First-principles data

DFT (r2SCAN) predicts that Nb6ScMgLiO11 (No. 11) has a unit cell volume of 481.2 Å³ and a number of atoms in the cell of 40.
DFT (PBEsol) predicts that MoPtS4 (No. 74) has a unit cell volume (Z = 4) of 468.3 Å³ and a volume per atom of 19.51 Å³.
PET-OMAD-S (machine-learned potential) gives InAl2As2Sb (I-4m2) a unit cell volume (12 atoms) of 319.6 Å³.
DFT (r2SCAN) gives AuPd2SrGe (No. 129) a unit cell volume of 202.5 Å³, a number of atoms in the cell of 10 and a volume per atom of 20.25 Å³.